Calculated properties

- Co₂Pt (Immm): r2SCAN meta-GGA average volume per atom 12.5 Å^3/atom
- CsSmCdSe₃ (Cmcm), T/K = 300: r²SCAN+rVV10 lattice heat conductivity 1.2 W m⁻¹ K⁻¹, lattice thermal conductivity without isotope scattering 1.2 W m⁻¹ K⁻¹, κph with boundary scattering for 100 nm grains 1.0 W m⁻¹ K⁻¹, phonon thermal diffusivity Dph 0.96 mm²/s, CV/V 1.27 MJ/(m³ K), heat-capacity-weighted mean anharmonic linewidth relative to frequency (%) 2.0
- Co₇₂Hf₁₅Al₇Cr₆ metallic glass: r2SCAN meta-GGA (remark: a learned potential made the glass; this method failed its lab check) vibrational thermal conductivity κ_vib (300 K) 0.61 W m⁻¹ K⁻¹
- amorphous 29ZrO₂-28TiO₂-23SrO-20SiO₂ (mol%): r²SCAN+rVV10 (remark: a learned potential made the glass) mass density (ρ) 4.196 g cm⁻³, modulus of elasticity 91.925 GPa, mean number of nearest neighbours around a cation 5.864, mean bond length 2.149 Å, formation energy per atom -3.388 eV/atom